DFT results

Compound & Space group & Functional & Result \\
\hline
MnCrTi & Imma, orthorhombic & r2SCAN meta-GGA & magnetic Curie temperature 585 K; molecular-field ordering temperature 791 K \\
CrBaF4 & C2/m, monoclinic & r2SCAN+U & magnetic Curie temperature 4.0 K; molecular-field ordering temperature 7.5 K; Curie–Weiss temperature 7.5 K; magnon band width 1.9 meV; spin-wave stiffness coefficient 1.6 meV Å²; A_exch 0.02 pJ/m \\
TiHfCrO6 & P42nm, tetragonal & r2SCAN+U & magnetic Curie temperature 26 K; molecular-field ordering temperature 34 K; Curie–Weiss temperature 34 K; magnon band width 17 meV; spin-wave stiffness coefficient 36 meV Å²; A_exch 0.30 pJ/m \\
Cr3MgY4O12 & P-1, triclinic & r2SCAN+U & magnetic Curie temperature 47 K; molecular-field ordering temperature 75 K; Curie–Weiss temperature -58 K; magnon band width 16 meV; spin-wave stiffness coefficient 130 meV Å²; A_exch 0.48 pJ/m \\